1. dolomite calcium magnesium carbonate (R3̄, No. 148), gap: HSE06, wavelength: 589, thickness: 500: r2SCAN with spin-orbit coupling, by independent particles and with the shift to HSE06's gap variation of the optical absorption onset with polarisation (SOC included) 0.00 eV, optical absorption coefficient at 589 nm including spin-orbit coupling 0.00 per μm, electronic part of the relative permittivity at the IPA level with spin-orbit effects 2.64, Abbe number including spin–orbit coupling 71.4